First-principles data

RbBF4 (Pnma)
functional: DFT (r2SCAN)
electron–LO-phonon coupling constant αe: 6.58
mean LO phonon frequency ωLO: 27 meV

Bi3B5O12 (Pnma)
functional: r²SCAN+rVV10 and r²SCAN
electron–LO-phonon coupling constant αe: 4.33
electron polaron binding energy Ep: 236 meV
mean LO phonon frequency ωLO: 51 meV

Zr2RuPdSb2 (I-42d)
functional: DFT (r2SCAN)
electron–LO-phonon coupling constant αe: 0.362
electron polaron binding energy Ep: 11 meV
electron polaron effective mass: 0.85 mₑ
hole Fröhlich parameter αh: 0.344
hole polaron binding energy: 10 meV
mean LO phonon frequency ωLO: 30 meV

Cd4Be3Si3O12Se (P-43n)
functional: DFT (r2SCAN)
electron–LO-phonon coupling constant αe: 2.01
electron polaron binding energy Ep: 108 meV
electron polaron effective mass: 0.61 mₑ
mean LO phonon frequency ωLO: 52 meV

RbLi2Ga2(BO3)3 (P2/c)
functional: DFT (r2SCAN)
electron–LO-phonon coupling constant αe: 3.04
electron polaron binding energy Ep: 160 meV
electron polaron effective mass: 0.99 mₑ
mean LO phonon frequency ωLO: 50 meV

aluminum orthoniobate (AlNbO4) (P2/c)
functional: DFT (r2SCAN)
electron–LO-phonon coupling constant αe: 3.17
electron polaron binding energy Ep: 301 meV
electron polaron effective mass: 4.4 mₑ
mean LO phonon frequency ωLO: 91 meV

Ba2Ag2SeSF2 (P4mm)
functional: DFT (r2SCAN)
electron–LO-phonon coupling constant αe: 1.92
electron polaron binding energy Ep: 55 meV
electron polaron effective mass: 0.54 mₑ
hole Fröhlich parameter αh: 3.75
hole polaron binding energy: 112 meV

Zr2NiRuBi2 (I-42d)
functional: DFT (r2SCAN)
electron–LO-phonon coupling constant αe: 0.271
electron polaron binding energy Ep: 7.8 meV
electron polaron effective mass: 0.70 mₑ
hole Fröhlich parameter αh: 0.232
hole polaron binding energy: 6.7 meV
m* (hole polaron): 0.51 mₑ

tetragonal magnesium difluoride
functional: DFT (r2SCAN)
electron–LO-phonon coupling constant αe: 3.28
electron polaron binding energy Ep: 238 meV
electron polaron effective mass: 1.1 mₑ
hole Fröhlich parameter αh: 7.92
mean LO phonon frequency ωLO: 69 meV

magnesium tellurite molybdate (MgMoTeO6) (P2_12_12)
functional: r²SCAN+rVV10 and r²SCAN
electron–LO-phonon coupling constant αe: 3.58
electron polaron binding energy Ep: 243 meV
electron polaron effective mass: 4.9 mₑ
hole Fröhlich parameter αh: 6.27
mean LO phonon frequency ωLO: 65 meV

Cu2MgSn3S8 (R-3m)
functional: DFT (r2SCAN)
electron–LO-phonon coupling constant αe: 0.351
electron polaron binding energy Ep: 11 meV
electron polaron effective mass: 0.15 mₑ
mean LO phonon frequency ωLO: 30 meV

Ga2AlSb3 (I-4m2)
functional: r²SCAN+rVV10 and r²SCAN
electron–LO-phonon coupling constant αe: 0.034
electron polaron binding energy Ep: 1.0 meV
electron polaron effective mass: 0.062 mₑ
hole Fröhlich parameter αh: 0.077
hole polaron binding energy: 2.4 meV
m* (hole polaron): 0.32 mₑ

La2ScSbO7 (Imma)
functional: DFT (r2SCAN)
electron–LO-phonon coupling constant αe: 2.19
electron polaron binding energy Ep: 144 meV
electron polaron effective mass: 0.94 mₑ
hole Fröhlich parameter αh: 3.44
hole polaron binding energy: 231 meV
m* (hole polaron): 3.4 mₑ

Na2MgSiO4 (Pc)
functional: DFT (r2SCAN)
electron–LO-phonon coupling constant αe: 2.23
electron polaron binding energy Ep: 154 meV
electron polaron effective mass: 0.70 mₑ
hole Fröhlich parameter αh: 7.96
mean LO phonon frequency ωLO: 67 meV

Ag3AsSe4 (Pmn2_1)
functional: r²SCAN+rVV10 and r²SCAN
electron–LO-phonon coupling constant αe: 0.208
electron polaron binding energy Ep: 3.2 meV
electron polaron effective mass: 0.14 mₑ
hole Fröhlich parameter αh: 0.607
hole polaron binding energy: 9.3 meV
m* (hole polaron): 1.1 mₑ

Y3RhO6 (R-3)
functional: DFT (r2SCAN)
electron–LO-phonon coupling constant αe: 3.77
electron polaron binding energy Ep: 264 meV
mean LO phonon frequency ωLO: 66 meV

AgAl3As2Se2 (P-4m2)
functional: DFT (r2SCAN)
electron–LO-phonon coupling constant αe: 0.265
electron polaron binding energy Ep: 10 meV
electron polaron effective mass: 0.17 mₑ
hole Fröhlich parameter αh: 0.608
hole polaron binding energy: 23 meV
m* (hole polaron): 1.0 mₑ

CuCo4GaS8 (F-43m)
functional: DFT (r2SCAN)
electron–LO-phonon coupling constant αe: 0.063
electron polaron binding energy Ep: 2.2 meV
electron polaron effective mass: 0.94 mₑ
hole Fröhlich parameter αh: 0.157
hole polaron binding energy: 5.5 meV

δ-lanthanum metaborate
functional: DFT (r2SCAN)
electron–LO-phonon coupling constant αe: 16.4
hole Fröhlich parameter αh: 6.90
mean LO phonon frequency ωLO: 65 meV

Y2AgBiO6 (R3)
functional: DFT (r2SCAN)
electron–LO-phonon coupling constant αe: 1.71
electron polaron binding energy Ep: 92 meV
electron polaron effective mass: 0.74 mₑ
hole Fröhlich parameter αh: 5.51
mean LO phonon frequency ωLO: 52 meV

Hf2ON2 (I4/mmm)
functional: DFT (r2SCAN)
electron–LO-phonon coupling constant αe: 0.993
electron polaron binding energy Ep: 93 meV
electron polaron effective mass: 0.49 mₑ
mean LO phonon frequency ωLO: 92 meV

SnI2O6F2 (P2_1)
functional: r²SCAN+rVV10 and r²SCAN
electron–LO-phonon coupling constant αe: 3.56
electron polaron binding energy Ep: 190 meV
hole Fröhlich parameter αh: 7.51
mean LO phonon frequency ωLO: 52 meV

Zr2FePdSb2 (I-42d)
functional: DFT (r2SCAN)
electron–LO-phonon coupling constant αe: 0.410
electron polaron binding energy Ep: 13 meV
electron polaron effective mass: 1.0 mₑ

Ag2Mo2O7 (P-1)
functional: DFT (r2SCAN)
electron–LO-phonon coupling constant αe: 4.01
electron polaron binding energy Ep: 165 meV
electron polaron effective mass: 6.9 mₑ
hole Fröhlich parameter αh: 4.45
hole polaron binding energy: 187 meV
mean LO phonon frequency ωLO: 40 meV

BaB2O4 (R3c)
functional: DFT (r2SCAN)
electron–LO-phonon coupling constant αe: 3.35
electron polaron binding energy Ep: 152 meV
electron polaron effective mass: 1.1 mₑ
hole Fröhlich parameter αh: 10.8
mean LO phonon frequency ωLO: 43 meV

AgCd2AlSe4 (I-42m)
functional: r²SCAN+rVV10 and r²SCAN
electron–LO-phonon coupling constant αe: 0.437
electron polaron binding energy Ep: 11 meV
electron polaron effective mass: 0.14 mₑ
hole Fröhlich parameter αh: 1.26
hole polaron binding energy: 32 meV
mean LO phonon frequency ωLO: 26 meV

La2HfO5 (C2/c)
functional: DFT (r2SCAN)
electron–LO-phonon coupling constant αe: 2.61
electron polaron binding energy Ep: 179 meV
electron polaron effective mass: 1.5 mₑ
mean LO phonon frequency ωLO: 66 meV

CdBeSe2 (Pmc2_1)
functional: DFT (r2SCAN)
electron–LO-phonon coupling constant αe: 0.501
electron polaron binding energy Ep: 17 meV
electron polaron effective mass: 0.19 mₑ
hole Fröhlich parameter αh: 0.982
hole polaron binding energy: 34 meV
m* (hole polaron): 0.64 mₑ

Cu2CdSiTeS3 (Cm)
functional: DFT (r2SCAN)
electron–LO-phonon coupling constant αe: 0.362
electron polaron binding energy Ep: 10 meV
electron polaron effective mass: 0.21 mₑ
hole Fröhlich parameter αh: 0.801
hole polaron binding energy: 23 meV
m* (hole polaron): 0.98 mₑ

GaAl2(PO4)3 (C2)
functional: DFT (r2SCAN)
electron–LO-phonon coupling constant αe: 2.22
electron polaron binding energy Ep: 184 meV
electron polaron effective mass: 0.94 mₑ
hole Fröhlich parameter αh: 8.92
mean LO phonon frequency ωLO: 80 meV

NaSbF4 (P21/c)
functional: r²SCAN+rVV10 and r²SCAN
electron–LO-phonon coupling constant αe: 5.04
electron polaron binding energy Ep: 256 meV
hole Fröhlich parameter αh: 7.64
mean LO phonon frequency ωLO: 47 meV

divanadium pentoxide (V2O5) (Pnma)
functional: r²SCAN+rVV10 and r²SCAN
electron–LO-phonon coupling constant αe: 4.07
electron polaron binding energy Ep: 302 meV
hole Fröhlich parameter αh: 3.78
hole polaron binding energy: 295 meV
mean LO phonon frequency ωLO: 76 meV